* YRu$_{4}$Sn$_{6}$ [I-42m, No. 121]: PBEsol+DMFT electronic heat capacity coefficient γ 18.64 mJ/(mol K²)
* cobalt sesquiselenide (Co$_{2}$Se$_{3}$) [R-3c, No. 167], (0001) face, 7.7 Å slab: PBEsol+DMFT electronic heat capacity coefficient γ 7.405 mJ/(mol K²)
* YNi2SiP [I4mm]: PBEsol+DMFT electronic heat capacity coefficient γ 5.345 mJ/(mol K²)
* La2TiTe [R-3m], on the lattice of La2IrTe: PBEsol+DMFT electronic heat capacity coefficient γ 60.24 mJ/(mol K²)
* FeB [P-6m2]: PBEsol+DMFT electronic heat capacity coefficient γ 2.680 mJ/(mol K²); vs experiment: FeB (Pnma): Sommerfeld coefficient = 10.33 mJ/(mol K²)
* Hf2ZrNiSi4 [Pmm2]: PBEsol+DMFT electronic heat capacity coefficient γ 6.840 mJ/(mol K²)
* MoWRu2Co4 [Amm2]: PBEsol+DMFT electronic heat capacity coefficient γ 23.184 mJ/(mol K²)
* LuNbCo$_{4}$ [F-43m, No. 216]: PBEsol+DMFT electronic heat capacity coefficient γ 25.086 mJ/(mol K²)
* Sc$_{5}$Co$_{4}$Sn [P4/mmm, No. 123]: PBEsol+DMFT electronic heat capacity coefficient γ 17.04 mJ/(mol K²)
* MnCoB$_{2}$ [Pmc2$_{1}$, No. 26], at a pressure of 8 GPa: PBEsol+DMFT electronic heat capacity coefficient γ 15.332 mJ/(mol K²)
* Ta$_{2}$Ti$_{3}$Ir [R-3m, No. 166]: PBEsol+DMFT electronic heat capacity coefficient γ 16.530 mJ/(mol K²)
* MoFeCoSi [F-43m, No. 216]: PBEsol+DMFT electronic heat capacity coefficient γ 56.48 mJ/(mol K²)
* MoFe$_{2}$GaN [P4/mmm, No. 123]: PBEsol+DMFT electronic heat capacity coefficient γ 82.00 mJ/(mol K²)
* NdNi4Sn [Cmmm, No. 65]: PBEsol+DMFT electronic heat capacity coefficient γ 15.900 mJ/(mol K²)
* (110)-oriented Co$_{2}$PtCu$_{2}$ surface [Immm, No. 71], 6.3 Å slab: PBEsol+DMFT electronic heat capacity coefficient γ 126.70 mJ/(mol K²)
* Co$_{4}$Cu$_{5}$Ni [P2/m, No. 10], under uniaxial strain of -0.8% in the [100] direction: PBEsol+DMFT electronic heat capacity coefficient γ 177.8 mJ/(mol K²)
* Ti$_{3}$Ag [P6$_{3}$/mmc, No. 194]: PBEsol+DMFT electronic heat capacity coefficient γ 24.996 mJ/(mol K²)
* (10-10)-oriented Y$_{3}$RuAl$_{3}$Sn$_{2}$ surface [P-62m, No. 189], 6.2 Å slab: PBEsol+DMFT electronic heat capacity coefficient γ 16.362 mJ/(mol K²)
* VWGe [P4/nmm, No. 129]: PBEsol+DMFT electronic heat capacity coefficient γ 10.305 mJ/(mol K²)
* MgNi2Zn3 [P6/mmm]: PBEsol+DMFT electronic heat capacity coefficient γ 6.714 mJ/(mol K²)
* (100)-oriented MgNb$_{2}$Ir$_{2}$ surface [P4/mbm, No. 127], 3.8 Å slab: PBEsol+DMFT electronic heat capacity coefficient γ 19.125 mJ/(mol K²)
* BaAuRhP$_{2}$ [I-4m2, No. 119]: PBEsol+DMFT electronic heat capacity coefficient γ 9.165 mJ/(mol K²)
* ZnRh$_{2}$In [Fm-3m, No. 225], using the FeRh$_{2}$In cell parameters: PBEsol+DMFT electronic heat capacity coefficient γ 3.580 mJ/(mol K²)
* Ti3In [Pmmn], (001) surface, 10.5 Å film: PBEsol+DMFT electronic heat capacity coefficient γ 12.352 mJ/(mol K²)
* Ti$_{2}$VC$_{3}$ [P4/mmm, No. 123]: PBEsol+DMFT electronic heat capacity coefficient γ 6.138 mJ/(mol K²)
* Cr6CoAl [P4/mmm]: PBEsol+DMFT electronic heat capacity coefficient γ 57.096 mJ/(mol K²)
* niobium disulphide (NbS$_{2}$) [R-3m, No. 166]: PBEsol+DMFT electronic heat capacity coefficient γ 5.265 mJ/(mol K²); vs experiment: NbS2 (2H, P63/mmc): Sommerfeld coefficient = 18 mJ/(mol K²) (approximate value)
* CoPt3Ni2 [Cmmm]: PBEsol+DMFT electronic heat capacity coefficient γ 62.88 mJ/(mol K²)
* V$_{2}$Se [P4/nmm, No. 129]: PBEsol+DMFT electronic heat capacity coefficient γ 7.542 mJ/(mol K²)
* Ta$_{2}$TiSiC$_{4}$ [P3m1, No. 156]: PBEsol+DMFT electronic heat capacity coefficient γ 12.528 mJ/(mol K²)
* Ti$_{2}$Cd [C2/m, No. 12]: PBEsol+DMFT electronic heat capacity coefficient γ 6.954 mJ/(mol K²)
* Zr$_{2}$NbSi$_{2}$ [P4/mbm, No. 127], under uniaxial strain of -2.4% in the [110] direction: PBEsol+DMFT electronic heat capacity coefficient γ 4.670 mJ/(mol K²)